CuHfSiAs (P4/nmm, No. 129) | r2SCAN + spin-orbit coupling (remark: The undoped crystal's own electrons and holes change the coefficient by 10 μV/K or more up to 10²¹ per cm³ at 300 K, up to 10²¹ at 600 K and up to 10²¹ at 900 K, and the second set's often at heavier doping and lower temperature too. Those values, of which some even have their sign reversed, hang on the overlap, and on giving electrons and holes the same relaxation time. r2SCAN can close a real gap) | undoped a-axis Seebeck coefficient at 300 K: -6 uV/K | undoped a-axis Seebeck coefficient at 600 K: -15 uV/K | undoped a-axis Seebeck coefficient at 900 K: -19 uV/K | Sc (undoped, 300 K): -1 uV/K | Sc (undoped, 600 K): -3 uV/K | Sc (undoped, 900 K): -5 uV/K